Calculated properties

With MACE-MPA-0+D3(BJ) (machine-learned potential), we obtain for In9AlGa2Se12 [P31m] a volume of the conventional unit cell (24 atoms) of 693.5 Å³.

Calculations on Cu2HgSiSeSTe2 [Cm] with PET-MAD-S 1.6 (machine-learned potential) yield a volume of the conventional unit cell (Z = 2) of 392.1 Å³ and a volume per atom of 24.51 Å³.

Calculations on BN [P-6m2] with GFN1-xTB (tight binding) yield a unit cell volume of 36.99 Å³, a number of atoms in the cell of 4 and a volume per atom of 9.248 Å³.

With DFT (r2SCAN), we obtain for AlV4SiO8 [F-43m] a unit cell volume (56 atoms) of 555.5 Å³ and a volume per atom of 9.920 Å³.

With TM, we obtain for Y2SiTe [P4/mmm] a unit cell volume of 105.7 Å³ and a number of atoms in the cell of 4.

Calculations on Ca2PbWO6 (calcium lead tungsten oxide) [C2/m] with MACE-MPA-0 (machine-learned potential) yield a unit cell volume of 299.7 Å³ and a number of atoms in the cell of 20.

Calculations on LaPtGa3 intermetallic [I4mm] with AM05 yield a volume of the unit cell (10 atoms) of 195.7 Å³ and a volume per atom of 19.57 Å³.

With DFT-PBEsol, we obtain for Pt2NiCu4 [C2/m] a cell volume V of 175.4 Å³ and a number of formula units Z of 2.

Calculations on Mg3P8 (magnesium phosphide) [C2] with DFT (r2SCAN) yield a volume of the unit cell of 472.3 Å³ and a number of atoms in the cell of 22.

With rev-vdW-DF2, we obtain for TaNb2C3 (tantalum niobium carbide) [Immm] a volume of the conventional unit cell (12 atoms) of 134.8 Å³ and a volume per atom of 11.23 Å³.

Calculations on Al2B4N3P3 [Cm] with DFT-PBEsol yield a unit cell volume of 250.1 Å³, a number of atoms in the cell of 24 and a volume per atom of 10.42 Å³.

With DFT (r2SCAN), we obtain for Co2Ir intermetallic [Cmcm] a volume of the unit cell of 145.3 Å³, a number of atoms in the cell of 12 and a volume per atom of 12.11 Å³.

With PET-OMat-S (machine-learned potential), we obtain for HfWVC3 (hafnium tungsten vanadium carbide) [P3m1] a unit cell volume of 63.87 Å³, a number of atoms in the cell of 6 and a volume per atom of 10.65 Å³.

With DFT (r2SCAN), we obtain for FrAu [Pm-3m] a volume of the conventional unit cell (2 atoms) of 81.90 Å³.

With Stillinger-Weber (force field), we obtain for ordered Cd0.25Zn0.75S0.5Se0.5 [P3m1] a cell volume (8 atoms) of 179.7 Å³ and a volume per atom of 22.47 Å³.

With HSE12s, we obtain for TiNb2N (titanium niobium nitride) [P4/nmm] a cell volume of 111.1 Å³ and a number of formula units Z of 2.

Calculations on Ti4ZnBi2 intermetallic [I4/mcm] with r²SCAN+rVV10 yield a unit cell volume of 557.5 Å³, a number of formula units Z of 4 and a volume per atom of 19.91 Å³.

Calculations on La2IBr5 [Cm] with SevenNet-l3i5+D3(BJ) (machine-learned potential) yield a unit cell volume of 512.2 Å³, a number of formula units Z of 2 and a volume per atom of 32.01 Å³.

Calculations on La2YGa4 [Immm] with DFT (r2SCAN) yield a unit cell volume (Z = 2) of 350.7 Å³.

With HSE06+D3(BJ), we obtain for Sc2C [P-3m1] a conventional cell volume (3 atoms) of 51.30 Å³.

Calculations on Ti2Pd2GaSb (titanium palladium gallium antimonide) [Pmn2_1] with hybrid DFT (HSE06) yield a unit cell volume of 220.4 Å³, a number of formula units Z of 2 and a volume per atom of 18.37 Å³.

With DFT-PBEsol, we obtain for CaMgSe2 (calcium magnesium selenide) [P4/mmm] a conventional cell volume of 91.90 Å³, a number of formula units Z of 1 and a volume per atom of 22.98 Å³.

Calculations on CaTi2O4-type magnesium chromite with DFT-PBE yield a cell volume of 265.7 Å³ and a number of formula units Z of 4.

Calculations on β-germanium nitride with DFT-PBEsol yield a unit cell volume of 173.4 Å³, a number of atoms in the cell of 14 and a volume per atom of 12.38 Å³.

Calculations on ScHfP2 (scandium hafnium phosphide) [P4/mmm] with DFT (LDA) yield a unit cell volume (4 atoms) of 68.89 Å³.

Calculations on chalcopyrite cadmium silicon arsenide with DFT (r2SCAN) yield a unit cell volume of 383.0 Å³ and a number of atoms in the cell of 16.

With rev-vdW-DF2, we obtain for BiSF [P3m1] a cell volume V (Z = 1) of 61.35 Å³.

Calculations on Ba2PbNb2O8 [R-3m] with DFT (r2SCAN) yield a unit-cell volume (hexagonal axes) of 665.8 Å³ and a number of atoms in the cell of 39.

With rMS-RPBEl, we obtain for CaSnS2 (calcium tin sulfide) [P4/mmm] a volume of the unit cell of 98.30 Å³ and a number of formula units Z of 1.

Calculations on lanthanum scandate [P3m1] with SevenNet-0 (machine-learned potential) yield a volume of the conventional unit cell of 71.28 Å³ and a number of atoms in the cell of 5.

With DFT (r2SCAN), we obtain for NbIr [Pmma] a unit cell volume of 190.4 Å³ and a number of atoms in the cell of 12.

With DFT (r2SCAN), we obtain for Gd3Ni2Pb intermetallic [Pnma] a unit cell volume (24 atoms) of 572.2 Å³.